Simulation summary

Task: estimate the r2SCAN meta-GGA result for monoclinic Pd2IBrCl2 [Pc].
Answer: net moment 0.00 μB/formula unit